DFT results

carbon ditelluride [P42/mnm] was studied in r2SCAN+D3(BJ), where its unit cell volume equals 218.2 Å³, its number of formula units Z equals 2 and its volume per atom equals 36.36 Å³.
elemental ruthenium was studied in BLYP, where its cell volume (2 atoms) equals 28.98 Å³ and its volume per atom equals 14.49 Å³.
PbCl2F [I4/mmm] was studied in PET-MAD-S 1.6 (machine-learned potential), where its volume of the conventional unit cell (Z = 4) equals 524.7 Å³ and its volume per atom equals 32.80 Å³.
Zr5Sn3 [P63/mcm] was studied in r2SCAN+D3, where its unit cell volume equals 358.7 Å³ and its number of atoms in the cell equals 16.